Within DFT (PBEsol), Fe5 Ga2 Si1 (space group I4/mmm, #139) is found to have an electronic DOS in a window of about ±0.2 eV centered on the Fermi energy of 0.720 states/eV per atom, a spin polarization near the Fermi level of 51.53 %, a max. atomic spin moment m_s of 2.126 μ_B, a magnetocrystalline anisotropy energy (positive for an easy axis) of 0.034 meV/atom, a magnetocrystalline anisotropy energy per unit volume (positive values favor an easy axis) of 0.497 MJ/m³ and an orbital moment m_orb of the most strongly magnetic element of 0.003 μ_B.
Within v2-sregTM, Ge1 La1 P1 Pd1 (space group P4/nmm, #129) is found to have an electronic DOS in a window of about ±0.2 eV centered on the Fermi energy of 0.498 states/eV per atom.
Cu2 Pt3 Rh2 (space group R3m, #160) (at 4 GPa) was studied in DFT (PBEsol), where its electronic DOS in a window of about ±0.2 eV centered on the Fermi energy equals 1.232 states/eV per atom.
Within DFT (LDA), Sr2TaO4 (space group I4/mmm) (+3% uniaxial strain along [100]) is found to have an electronic DOS in a window of about ±0.2 eV centered on the Fermi energy of 0.355 states/eV per atom.
Au2 Ce1 P2 (space group I4/mmm, #139) was studied in DFT (PBEsol) (remark: doubtful), where its electronic DOS in a window of about ±0.2 eV centered on the Fermi energy equals 1.220 states/eV per atom.
Ge2 Mn1 (space group I4/mcm, #140) was studied in hybrid DFT (HSE06), where its electronic DOS in a window of about ±0.2 eV centered on the Fermi energy equals 0.309 states/eV per atom, its spin polarization near the Fermi level equals -3.49 % and its max. atomic spin moment m_s equals 2.907 μ_B.
Pt1 Rh2 Sc1 (space group P4/mmm, #123) (at 10 GPa) was studied in AM05, where its electronic DOS in a window of about ±0.2 eV centered on the Fermi energy equals 0.815 states/eV per atom and its average Fermi velocity equals 4.536 10⁵ m/s.
Ba2 O6 Y1 Zr1 (space group C2/m, #12) was studied in optB86b-vdW, where its electronic DOS in a window of about ±0.2 eV centered on the Fermi energy equals 1.065 states/eV per atom.